First-principles data

(11-20) CoMg<sub>2</sub>Sn surface [P6<sub>3</sub>/mmc, no. 194], 8.8 Å thick layer by DFT-r2SCAN => mean nearest-neighbour (NN) spacing 2.639 Å, separation of the film's two opposite outermost atomic planes 6.892 Å, smallest interatomic separation 2.440 Å
S<sub>2</sub>W [P-6m2, no. 187], (0001) in-plane biaxial strain of +1.5%, no out-of-plane cell relaxation by HSE06+D3 => mean nearest-neighbour (NN) spacing 2.402 Å, shortest W–neighbor distance in the first coordination shell 2.402 Å, longest W–X distance (X = first-shell neighbor) 2.402 Å
GeSe<sub>2</sub> [I-42d, no. 122], (110) in-plane biaxial strain of +3%, no out-of-plane cell relaxation by DFT-r2SCAN => mean nearest-neighbour (NN) spacing 2.383 Å, shortest Ge–neighbor distance in the first coordination shell 2.383 Å, longest Ge–X distance (X = first-shell neighbor) 2.385 Å
AsCa<sub>2</sub>NaO [P4/mmm, no. 123], at the lattice parameters of NaCa<sub>2</sub>SbO by DFT-HSE06 => mean nearest-neighbour (NN) spacing 2.556 Å, ⟨d⟩ from the As site to its 12 NNs 3.353 Å
Al<sub>2</sub>Ga<sub>2</sub>Sc [I4/mmm, no. 139], at the lattice parameters of YbGa<sub>2</sub>Al<sub>2</sub> by DFT-r2SCAN => mean nearest-neighbour (NN) spacing 2.635 Å, ⟨d⟩ from the Sc site to its 16 NNs 3.317 Å
HfZr5C3N3 [Cm], -3.6% biaxial strain in the (001) plane, other dimensions held by DFT-r2SCAN => mean nearest-neighbour (NN) spacing 2.229 Å, shortest C–neighbor distance in the first coordination shell 2.217 Å, longest C–X distance (X = first-shell neighbor) 2.321 Å
Br<sub>4</sub>CsLi<sub>2</sub>Rb [Imm2, no. 44], +1.2% [100]/[010] shear strain by DFT-r2SCAN => mean nearest-neighbour (NN) spacing 2.780 Å, shortest Li–neighbor distance in the first coordination shell 2.478 Å, longest Li–X distance (X = first-shell neighbor) 2.612 Å
Cu<sub>2</sub>Ga<sub>2</sub>STe<sub>3</sub> [C2, no. 5], +3.6% [100]/[010] shear strain by DFT-HSE06 => mean nearest-neighbour (NN) spacing 2.431 Å, shortest Cu–neighbor distance in the first coordination shell 2.318 Å, longest Cu–X distance (X = first-shell neighbor) 2.657 Å
(101) CuGa<sub>4</sub>Pt surface [P4/mmm, no. 123], 13.5 Å thick layer by DFT-r2SCAN => mean nearest-neighbour (NN) spacing 2.489 Å, separation of the film's two opposite outermost atomic planes 11.51 Å, smallest interatomic separation 2.469 Å
Hf2ZrSiO8 [I-42m], on the lattice of Hf2ZrGeO8 by DFT-HSE06 => mean nearest-neighbour (NN) spacing 1.891 Å, ⟨d⟩ from the Si site to its 4 NNs 1.667 Å
(100) BaSe<sub>4</sub>TiZn surface [P4/nbm, no. 125], 8.1 Å thick layer by DFT-HSE06 => mean nearest-neighbour (NN) spacing 2.538 Å, separation of the film's two opposite outermost atomic planes 6.925 Å, smallest interatomic separation 2.376 Å
(010) O<sub>2</sub>PdRb<sub>2</sub> surface [Cmc2<sub>1</sub>, no. 36], 11.2 Å thick layer by DFT-HSE06 => mean nearest-neighbour (NN) spacing 2.305 Å, separation of the film's two opposite outermost atomic planes 9.483 Å, smallest interatomic separation 2.042 Å
HgGa2S2Se2 [C2], +3% shear strain between [100] and [010] by DFT-r2SCAN => mean nearest-neighbour (NN) spacing 2.367 Å, shortest Se–neighbor distance in the first coordination shell 2.403 Å, longest Se–X distance (X = first-shell neighbor) 2.663 Å
Mn2NiPdAl4 [Pmmm], +4.5% biaxial strain in the (001) plane, other dimensions held by DFT-PBEsol => mean nearest-neighbour (NN) spacing 2.606 Å, shortest Mn–neighbor distance in the first coordination shell 2.631 Å, longest Mn–X distance (X = first-shell neighbor) 3.346 Å
(111) Br<sub>6</sub>Rb<sub>2</sub>W surface [Fm-3m, no. 225], 17.9 Å thick layer by DFT-r2SCAN => mean nearest-neighbour (NN) spacing 2.781 Å, separation of the film's two opposite outermost atomic planes 15.08 Å, smallest interatomic separation 2.528 Å
AgHS [Aem2, no. 39], (100) in-plane biaxial strain of +1.5%, no out-of-plane cell relaxation by HSE06+D3 => mean nearest-neighbour (NN) spacing 1.690 Å, shortest Ag–neighbor distance in the first coordination shell 2.374 Å, longest Ag–X distance (X = first-shell neighbor) 2.374 Å
(101) ordered LaGa<sub>0.8</sub>Al<sub>0.2</sub> surface [P4/mmm, no. 123], 10.9 Å thick layer by DFT-r2SCAN => mean nearest-neighbour (NN) spacing 2.959 Å, separation of the film's two opposite outermost atomic planes 10.81 Å, smallest interatomic separation 2.597 Å
VMo2S4Te2 [P3m1], on the lattice of WMo2S4Te2 by r2SCAN+D3(BJ) => mean nearest-neighbour (NN) spacing 2.501 Å, ⟨d⟩ from the V site to its 6 NNs 2.385 Å
Fe3Co [P4/nmm], (100) surface, 5.6 Å film by DFT-r2SCAN => mean nearest-neighbour (NN) spacing 2.385 Å, separation of the film's two opposite outermost atomic planes 4.197 Å, smallest interatomic separation 2.358 Å
Ga5P3As2 [C2], (100) surface, 8.7 Å film by DFT-r2SCAN => mean nearest-neighbour (NN) spacing 2.423 Å, separation of the film's two opposite outermost atomic planes 7.741 Å, smallest interatomic separation 2.344 Å
Hf<sub>4</sub>Pt<sub>3</sub>Ti [Cmmm, no. 65], at the lattice parameters of Ta<sub>4</sub>TiPt<sub>3</sub> by DFT-r2SCAN => mean nearest-neighbour (NN) spacing 2.745 Å, ⟨d⟩ from the Hf site to its 12 NNs 2.874 Å
CdHg2Zn2Se5 [Imm2], (010) surface, 6.3 Å film by DFT-HSE06 => mean nearest-neighbour (NN) spacing 2.527 Å, separation of the film's two opposite outermost atomic planes 4.676 Å, smallest interatomic separation 2.432 Å
LaCrS3 [Pnma], (001) surface, 6.5 Å film by DFT-HSE06 => mean nearest-neighbour (NN) spacing 2.514 Å, separation of the film's two opposite outermost atomic planes 5.703 Å, smallest interatomic separation 2.426 Å
SSe<sub>3</sub>Sr<sub>6</sub>Te<sub>2</sub> [C2/m, no. 12], at the lattice parameters of Ba<sub>6</sub>SSe<sub>3</sub>Te<sub>2</sub> by DFT-r2SCAN => mean nearest-neighbour (NN) spacing 3.243 Å, ⟨d⟩ from the Sr site to its 6 NNs 3.379 Å